First-principles data

At the DFT (PBEsol) level, NaAlGe (sodium aluminum germanide) in P4/nmm, tetragonal (remark: doubtful) shows a c-axis unscreened plasma energy of 0.437 eV and a ρλ along the c-axis of 464.2 10⁻¹⁶ Ω m².